Simulation summary

At the r2SCAN level, the copper tungsten selenide Cu₃WSe₄ in P4̄3m shows a Cu 3d PDOS per atom integrated over occupied states of 9.7, an E_F-referenced center of mass of the occupied Cu 3d partial DOS of -3.68 eV, a W 5d PDOS per atom integrated over occupied states of 5.0, an E_F-referenced center of mass of the occupied W 5d partial DOS of -4.52 eV, a Se 4p PDOS per atom integrated over occupied states of 4.5 and an E_F-referenced center of mass of the occupied Se 4p partial DOS of -4.90 eV.